Formula  System  Theory  Remark  ZPL position for electron capture by a center of charge 0 [eV]  Franck–Condon shift for electron capture at charge 0 [eV]  Mean energy of the phonons coupled to electron capture by a center of charge 0 [meV]  Lower-bound estimate of the Huang–Rhys parameter S for electron trapping in charge state 0  Classical nonradiative multiphonon (NMP) barrier for electron capture in charge state 0 [eV]  PL peak position for radiative electron capture by the 0 charge state [eV]
rhombohedral FOSm  N_O  r²SCAN with HSE06 band edges  further charges may be stable  3.92  1.14  45  25.6  1.69  2.78